Calculated properties

Ca2Ni3CuSn4 (P-4m2)
functional: r²SCAN
mean Bader basin volume (Ca): 14.4 Å³
mean Bader basin volume (Ni): 18.0 Å³
mean Bader basin volume (Cu): 17.1 Å³
mean Bader basin volume (Sn): 24.8 Å³

KGe₂Cl₆ (C2/m)
functional: r²SCAN+rVV10
mean Bader basin volume (K): 21.0 Å³
mean Bader basin volume (Ge): 16.8 Å³
mean Bader basin volume (Cl): 32.6 Å³

C₇H₅CuN₃O₂ (Pnma)
functional: r²SCAN+rVV10
mean Bader basin volume (Cu): 11.0 Å³
mean Bader basin volume (C): 10.1 Å³
mean Bader basin volume (O): 14.7 Å³
mean Bader basin volume (N): 13.8 Å³
mean Bader basin volume (H): 6.3 Å³

MgSe₂O₅ (Pbcn)
functional: r²SCAN
mean Bader basin volume (Mg): 4.8 Å³
mean Bader basin volume (Se): 13.8 Å³
mean Bader basin volume (O): 14.9 Å³

Tl4Zn3F10 (I4/mmm)
functional: r²SCAN
mean Bader basin volume (Tl): 25.9 Å³
mean Bader basin volume (Zn): 8.5 Å³
mean Bader basin volume (F): 12.9 Å³

AuNi₂MnN (P4/mmm)
functional: r²SCAN
mean Bader basin volume (Mn): 9.3 Å³
mean Bader basin volume (Ni): 10.1 Å³
mean Bader basin volume (Au): 19.9 Å³
mean Bader basin volume (N): 8.5 Å³

Pt₄Er₃ (R-3)
functional: r²SCAN
mean Bader basin volume (Er): 14.2 Å³
mean Bader basin volume (Pt): 23.9 Å³

Y₃GeOS (P2₁/m)
functional: r²SCAN
mean Bader basin volume (Y): 17.6 Å³
mean Bader basin volume (Ge): 39.2 Å³
mean Bader basin volume (O): 13.7 Å³
mean Bader basin volume (S): 29.4 Å³

Bi₃Au₂ (P2₁/m)
functional: r²SCAN+rVV10
mean Bader basin volume (Au): 24.6 Å³
mean Bader basin volume (Bi): 29.9 Å³

Pd₁₄NiCo (Amm2)
functional: r²SCAN
mean Bader basin volume (Co): 11.2 Å³
mean Bader basin volume (Ni): 11.3 Å³
mean Bader basin volume (Pd): 15.1 Å³

rocksalt PaN
functional: r²SCAN
mean Bader basin volume (Pa): 18.5 Å³
mean Bader basin volume (N): 11.7 Å³

Ca₂Ge₂Si (C2/m)
functional: r²SCAN
mean Bader basin volume (Ca): 14.7 Å³
mean Bader basin volume (Ge): 29.6 Å³
mean Bader basin volume (Si): 25.9 Å³

AlGaPt₂La (I-4m2)
functional: r²SCAN
mean Bader basin volume (La): 21.2 Å³
mean Bader basin volume (Pt): 28.0 Å³
mean Bader basin volume (Ga): 14.2 Å³
mean Bader basin volume (Al): 7.4 Å³

C₆H₁₈Cl₄N₂Pd (P-1)
functional: r²SCAN+rVV10
mean Bader basin volume (N): 12.3 Å³
mean Bader basin volume (H): 5.4 Å³
mean Bader basin volume (Pd): 16.9 Å³
mean Bader basin volume (C): 8.2 Å³
mean Bader basin volume (Cl): 28.6 Å³

Ga₂Fe₇La₃ (R-3m)
functional: r²SCAN
mean Bader basin volume (La): 21.3 Å³
mean Bader basin volume (Fe): 16.1 Å³
mean Bader basin volume (Ga): 16.6 Å³

Nb₂Ba₂O₇ (Cmc2₁)
functional: r²SCAN
mean Bader basin volume (Ba): 22.6 Å³
mean Bader basin volume (Nb): 9.5 Å³
mean Bader basin volume (O): 14.4 Å³

ZnIrNi₆ (P4/mmm)
functional: r²SCAN
mean Bader basin volume (Ni): 10.7 Å³
mean Bader basin volume (Ir): 15.9 Å³
mean Bader basin volume (Zn): 10.7 Å³

ZnMoZr (R-3m)
functional: r²SCAN
mean Bader basin volume (Zr): 16.0 Å³
mean Bader basin volume (Mo): 19.9 Å³
mean Bader basin volume (Zn): 16.8 Å³

C₁₄H₁₄BrNO (P-1)
functional: r²SCAN+rVV10
mean Bader basin volume (C): 10.3 Å³
mean Bader basin volume (H): 5.6 Å³
mean Bader basin volume (O): 21.6 Å³
mean Bader basin volume (N): 10.9 Å³
mean Bader basin volume (Br): 41.4 Å³

Zn₄Pd₁₅Nb (P4/mmm)
functional: r²SCAN
mean Bader basin volume (Nb): 12.4 Å³
mean Bader basin volume (Pd): 15.7 Å³
mean Bader basin volume (Zn): 11.3 Å³

In₂Ag₈Cu (C2/m)
functional: r²SCAN
mean Bader basin volume (Cu): 13.8 Å³
mean Bader basin volume (Ag): 17.9 Å³
mean Bader basin volume (In): 18.8 Å³

CuNi₅Sb₂ (I4/mmm)
functional: r²SCAN
mean Bader basin volume (Ni): 11.6 Å³
mean Bader basin volume (Cu): 11.2 Å³
mean Bader basin volume (Sb): 16.8 Å³

La₂C₃N₆ (C2/m)
functional: r²SCAN
mean Bader basin volume (La): 19.7 Å³
mean Bader basin volume (C): 6.6 Å³
mean Bader basin volume (N): 17.6 Å³

Ca4Ag3Zn (Pmm2)
functional: r²SCAN
mean Bader basin volume (Ca): 16.5 Å³
mean Bader basin volume (Ag): 37.6 Å³
mean Bader basin volume (Zn): 34.5 Å³